Simulation summary

Q: What does PBE+D3(BJ) give for bismuth sulphide (space group R3̄m)?
A: The unit cell volume (hexagonal axes) is 381.2 Å³ and the number of formula units Z is 3.

Q: What does r2SCAN give for Sc₂BaGe₃O₁₀ (space group P2₁/m)?
A: The unit cell volume (32 atoms) is 424.6 Å³ and the volume per atom is 13.27 Å³.

Task: estimate the PBE+D3(BJ) result for BiSb₃Te₆ (space group Cm).
Answer: unit cell volume (20 atoms) 640.4 Å³

Q: What does r2SCAN give for AgLiBr₂ (space group Pmn2₁)?
A: The unit cell volume (Z = 2) is 220.5 Å³.

Q: What does r2SCAN give for NbRuNa₂O₆ (space group R3̄)?
A: The unit cell volume (hexagonal axes) is 750.0 Å³, the number of formula units Z is 6 and the volume per atom is 12.50 Å³.

Task: estimate the HSE06 result for In₂NaSbTe₂ (space group I4̄m2).
Answer: unit cell volume 449.8 Å³ and number of formula units Z 2

Q: What does PBE give for AuMg₅ (space group R32)?
A: The unit cell volume (hexagonal axes) is 367.0 Å³ and the number of formula units Z is 3.

Q: What does PBEsol give for IrCo₃Sb₄TeSe₃ (space group R3)?
A: The unit cell volume (hexagonal axes) is 666.5 Å³, the number of formula units Z is 3 and the volume per atom is 18.51 Å³.

Task: estimate the WC result for TiMo (space group Pm-3m).
Answer: unit cell volume 30.69 Å³ and number of atoms in the cell 2

Q: What does r2SCAN give for Be₂PN₃ (space group Cmc2₁)?
A: The unit cell volume is 187.4 Å³ and the number of formula units Z is 4.

Task: estimate the r2SCAN+rVV10 result for Bi₂AgSbO₆ (space group R3̄m).
Answer: unit cell volume (hexagonal axes, Z = 3) 495.6 Å³ and volume per atom 16.52 Å³

Task: estimate the PBEsol result for Bi₂Sn₂SrAs₄ (space group P3̄m1).
Answer: unit cell volume (Z = 1) 245.1 Å³

Q: What does BEEF-vdW give for GaBNSb (space group Pmc2₁)?
A: The unit cell volume (Z = 2) is 141.7 Å³.

Q: What does PET-OMAD-S (machine-learned potential) give for WTl₂Cl₆ (space group Fm3̄m)?
A: The unit cell volume (Z = 4) is 905.5 Å³.

Task: estimate the r2SCAN result for La₂C₂S (space group C2/c).
Answer: unit cell volume 416.2 Å³ and number of atoms in the cell 20

Task: estimate the vdW-DF-cx result for Zn₃Pb₂Se₃Te₂ (space group R3m).
Answer: unit cell volume (hexagonal axes, Z = 3) 939.2 Å³

Task: estimate the rVV10 result for manganese disulphide (space group R3̄m).
Answer: unit cell volume (hexagonal axes) 168.2 Å³ and number of atoms in the cell 9

Task: estimate the HSE06 result for SnZn₄Cu₃Ni₂ (space group R3m).
Answer: unit cell volume (hexagonal axes) 400.2 Å³ and number of atoms in the cell 30

Task: estimate the r2SCAN result for Mo8Si15S (space group P4mm).
Answer: unit cell volume 321.8 Å³ and number of formula units Z 1

Q: What does r2SCAN give for IrRhCoTi (space group Pmmm)?
A: The unit cell volume is 53.80 Å³ and the number of atoms in the cell is 4.

Task: estimate the PBEsol result for PbInYCl₆ (space group P312).
Answer: unit cell volume (Z = 1) 290.6 Å³ and volume per atom 32.29 Å³

Task: estimate the optB88-vdW result for hcp elemental ruthenium.
Answer: unit cell volume 27.94 Å³ and number of atoms in the cell 2

Task: estimate the r2SCAN+rVV10 result for BeZn₂HgTe₄ (space group I4̄2m).
Answer: unit cell volume (Z = 2) 447.4 Å³

Task: estimate the PBEsol result for YHf2N3 (space group P-3m1).
Answer: unit cell volume (Z = 1) 73.14 Å³